Ca2CrF8 (P-1, No. 2); r²SCAN+U; total magnetic moment per atom: 0.2 Bohr magnetons per atom
K5AuCl4 (C2/m, No. 12), (100) surface plane, 12.9 Å thick; DFT (PBEsol); surface ionisation energy: 3.8 eV
TiMn2Fe5 (I4/mmm, No. 139), (001) biaxial strain, ε = +3%; DFT (r2SCAN) (remark: doubtful); cell length a: 3.686 angstrom; lattice parameter c: 15.76 angstrom; density: 6.779 g/cm³; average nearest-neighbor distance: 2.606 angstrom; distance from manganese to the closest atom in its first coordination shell: 2.607 angstrom; maximum first-shell bond length around manganese: 2.682 angstrom
MgPd3Al3 (R-3m, No. 166); DFT (r2SCAN); interband contribution to ε2 at 3 eV: 7.8; interband contribution to ε2 at 5 eV: 6.6
Ba3ZnGa (Cmcm, No. 63); r²SCAN+rVV10; worst-axis ρ0λ: 106 ×10⁻¹⁶ Ω m²
BiNb3(PO4)6 (R3, No. 146); DFT (r2SCAN); formation energy: -2.5 eV atom⁻¹
Sr2RuH6 (Fm-3m, No. 225); DFT (r2SCAN); pressure derivative of the band gap: 14.6 meV/GPa; computed derivative of the band gap with respect to ln V: -0.77 eV; computed volume deformation potential of the minimum direct band gap: -1.33 eV; bulk modulus (K): 52.6 GPa
ordered LaAu2Sn0.5Ge1.5 (P-4m2, No. 115); DFT (r2SCAN); zz component of the La electric-field-gradient tensor in its principal axis system: 4.26 ×10²¹ V/m²; EFG asymmetry parameter η at the La site: 0.25; size of the La NMR quadrupolar coupling CQ: 21.2 MHz; highest La NQR frequency: 4.52 MHz; zz component of the Sn electric-field-gradient tensor in its principal axis system: -14.8 ×10²¹ V/m²; EFG asymmetry parameter η at the Sn site: 0.00
a-As30Ge30Se12Te28; r²SCAN+rVV10 (remark: a learned potential made the glass; this method failed its lab check; its conductivities tend to be low); κAF(600 K): 0.151 W/(m K)
Ni2Pt8Ge (C2/m, No. 12); hybrid DFT (HSE06); computed bandgap: 0.0 eV
SnGe2Si5 (Pmm2), -3.6% biaxial strain in the (100) plane; mBJ (remark: doubtful: the gap is so narrow that the bands may be crossed or inverted); computed lowest direct band-gap energy E_dir: 0.110 eV
Ag4TeF2 (I4/mmm, No. 139); r²SCAN+D3(BJ); me*: 0.42 m_0